DFT results

Calculations on FeBe3 [I4/mmm] with DFT-r2SCAN yield a density of 4.07 g/cm³, an energy above competing phases of 26 meV/atom, a cohesive energy of 4.16 eV/atom and a states at Fermi level of 0.22 per eV per atom.
With r2SCAN+U, we obtain for Fe2BiKO5 [P2/c, no. 13] a density of 5.39 g/cm³ and an energy above competing phases of -13 meV/atom.
With DFT-r2SCAN, we obtain for Th2Pd [I4/mcm] a density of 11.86 g/cm³, a cohesive energy of 5.84 eV/atom and a states at Fermi level of 0.97 per eV per atom.
With r2SCAN+rVV10, we obtain for V2OBr2 [P-3m1, no. 164] a density of 5.26 g/cm³ and a cohesive energy of 4.65 eV/atom.
Calculations on BeB2O4 [Ibam, no. 72] with r2SCAN+rVV10 yield a density of 2.33 g/cm³ and a cohesive energy of 6.66 eV/atom.
Calculations on SrSbSeF [P21/m, no. 11] with r2SCAN+rVV10 yield a density of 5.33 g/cm³, an energy above competing phases of 17 meV/atom, a cohesive energy of 4.31 eV/atom and a states at Fermi level of 0.00 per eV per atom.
Calculations on Mo2Ta3Se2 [I4/mmm, no. 139] with vdW-DF3-opt2 yield a density of 11.66 g/cm³, an energy above competing phases of 50 meV/atom and a states at Fermi level of 0.41 per eV per atom.
Calculations on UBiTe [P4/nmm, no. 129] with DFT-r2SCAN yield a density of 10.20 g/cm³, an energy above competing phases of -97 meV/atom, a cohesive energy of 4.19 eV/atom and a states at Fermi level of 0.55 per eV per atom.
Calculations on In2Te2Se [R3m, no. 160] with r2SCAN+rVV10 yield a density of 5.82 g/cm³ and a cohesive energy of 3.09 eV/atom.
Calculations on NiCuNaF6 [Pc, no. 7] with r2SCAN+U yield a density of 4.08 g/cm³.
With r2SCAN+rVV10, we obtain for ThI2Cl2 [Imma, no. 74] a density of 5.56 g/cm³, an energy above competing phases of 16 meV/atom and a cohesive energy of 4.35 eV/atom.
With r2SCAN+U, we obtain for columbite-type nickel niobate a density of 5.61 g/cm³ and an energy above competing phases of -41 meV/atom.
With DFT-PBEsol, we obtain for potassium hexabromostannate (K2SnBr6) [P1, no. 1] a density of 3.32 g/cm³. Measurements on K2SnBr6 (phase not stated) find a density of 3.783 g/cm³.
Calculations on LuNiSi3 [Cmmm] with DFT-r2SCAN yield a density of 6.76 g/cm³, an energy above competing phases of -21 meV/atom, a cohesive energy of 5.27 eV/atom and a states at Fermi level of 0.23 per eV per atom.
Calculations on RaCaCO3F2 [P63/mmc, no. 194] with DFT-r2SCAN yield a density of 5.35 g/cm³, an energy above competing phases of 14 meV/atom and a cohesive energy of 5.75 eV/atom.
Calculations on In2CuNaO4 [P-3m1, no. 164] with DFT-r2SCAN yield a density of 6.07 g/cm³, an energy above competing phases of 13 meV/atom and a cohesive energy of 4.24 eV/atom.
With DFT-r2SCAN, we obtain for La3FeSb5 [P63/mcm] a density of 7.17 g/cm³, a cohesive energy of 4.16 eV/atom and a states at Fermi level of 0.285 per eV per atom.
Calculations on L12 Al3Gd with DFT-r2SCAN yield a density of 5.12 g/cm³, an energy above competing phases of 31 meV/atom, a cohesive energy of 4.12 eV/atom and a states at Fermi level of 0.27 per eV per atom. When Al3Gd (hexagonal, P63/mmc) is measured, the density is 4.96 g/cm³.
With DFT-r2SCAN, we obtain for Ca2AuBi [Fm-3m] a density of 7.42 g/cm³, a cohesive energy of 3.40 eV/atom and a states at Fermi level of 0.00 per eV per atom.
With DFT-r2SCAN, we obtain for CaYAlO4 [I4mm] a density of 4.67 g/cm³, an energy above competing phases of 16 meV/atom and a cohesive energy of 6.53 eV/atom.
Calculations on TaTiSe [P4/nmm, no. 129] with optB86b-vdW yield a density of 9.30 g/cm³, an energy above competing phases of 32 meV/atom and a states at Fermi level of 0.61 per eV per atom.
Calculations on AuAgBr2 [P21/c, no. 14] with DFT-PBE yield a density of 5.63 g/cm³, an energy above competing phases of -5 meV/atom and a cohesive energy of 2.33 eV/atom.
With DFT-PBE, we obtain for RbEuS2 [R-3m] a density of 4.26 g/cm³, an energy above competing phases of -48 meV/atom, a cohesive energy of 3.81 eV/atom and a states at Fermi level of 1.10 per eV per atom.
Calculations on WNb2 [Cmme, no. 67] with DFT-r2SCAN yield a density of 11.90 g/cm³, an energy above competing phases of 21 meV/atom, a cohesive energy of 6.96 eV/atom and a states at Fermi level of 0.97 per eV per atom.